Computed values

1. Fr3Cu2AgSb2 [C2/m]: hybrid DFT (HSE06) (remark: doubtful: the cell and its end members may not have kept one structure) energy of mixing from Fr3Ag3Sb2 and Fr3Cu3Sb2 in the R-3m structure -0.193 meV/atom